Computed values

Within r2SCAN+rVV10 with HSE06 band edges, tellurium on the antimony site in rhombohedral Sb₂Te₃ [R3̄m] (under the most favorable growth conditions for the defect) is found to have a ΔHf (EF = E_VBM + Eg/2) of 0.49 eV.
Ag5(PO4)Se [P4/nmm] was studied in r2SCAN+SOC (remark: The undoped crystal's own electrons and holes change the coefficient by 10 μV/K or more up to 10¹⁸ per cm³ at 600 K and up to 10¹⁹ at 900 K, and the second set's often at heavier doping and lower temperature too. Those values hang on the gap, and on giving electrons and holes the same relaxation time. r2SCAN usually makes a gap too narrow. HSE06 gives these bands a gap of 1.34 eV), where its thermoelectric power of the undoped crystal at 600 K with density-of-states scattering equals -502 uV/K and its thermoelectric power of the undoped crystal at 900 K with density-of-states scattering equals -339 uV/K.
Within DFT-r2SCAN, trigonal CoFeSb₂ [P3̄m1] is found to have a density of 8.38 g/cm^3, a formation energy with respect to competing phases of 145 meV per atom, a cohesive energy of 3.61 eV/atom and a DOS at EF of 0.36 per eV per atom.
Cu5In [C2/m] was studied in DFT-r2SCAN, where its formation energy from the elements equals 0.02 eV/atom.
Within r2SCAN+rVV10, triclinic TcRbH₂Cl₈ [P1̄] is found to have a m(Tc) of 1.48 μB.
Within DFT-r2SCAN, TiRe on β-Ga₂O₃(001) is found to have an interfacial energy per unit area (γ_int) of -2.29 J/m².
monoclinic Zn₃AsIBr₂ [Pm] was studied in r2SCAN+rVV10, where its splitting of the top two valence bands equals 0.22 eV.
Within DFT-r2SCAN, SrPdGa3 [I4mm] is found to have a Vzz(Sr) of 3.58 ×10²¹ V/m², an EFG asymmetry (Sr) of 0.00, a size of the Sr NMR quadrupolar coupling CQ of 26.4 MHz, a highest pure quadrupole resonance frequency of strontium of 4.40 MHz, a Vzz(Pd) of -1.89 ×10²¹ V/m² and an EFG asymmetry (Pd) of 0.00.
A (110) slab of tetragonal ZnCo₄Hf₅ [P4/mmm] (t_film = 8.9 Å) was studied in DFT-HSE06, where its mean density of states in a window of roughly ±0.2 eV centred on EF equals 0.396 states/eV per atom, its spin polarisation of the electronic states near the Fermi level equals 27.03 % and its maximum local spin moment equals 1.688 μB.
monoclinic AuAs₄ [P2₁/c] was studied in DFT-r2SCAN, where its V/N equals 22.6 A^3/atom.
Within r2SCAN+rVV10, melt-quenched amorphous Si₂₀.₂Al₁₇.₉O₅₀.₇N₁₁.₁ (remark: a learned potential made the glass) is found to have a density of 2.801 g/cm^3, an elastic modulus of 131.710 GPa, an average cation CN of 4.168, an average bond distance of 1.735 Å and a formation energy E_f of -2.661 eV/atom.
Within r2SCAN+rVV10, tetragonal IrInCoS₄ [P4₁22] is found to have a formation energy from the elements of -0.60 eV/atom.